Calculated properties

Within PBEsol, Sn2Ag5Cu5 in No. 47 is found to have a conventional cell volume of 183.9 Å³, a number of atoms in the cell of 12 and a volume per atom of 15.33 Å³.

Within RPBE, AuHf2 in No. 139 is found to have a unit cell volume of 126.8 Å³ and a number of atoms in the cell of 6.

Within LDA, Ag2GaAlSe4 in I-4 is found to have a cell volume V (16 atoms) of 385.2 Å³.

Within r2SCAN, Al5PtTi in No. 123 is found to have a unit cell volume (7 atoms) of 114.1 Å³ and a volume per atom of 16.30 Å³.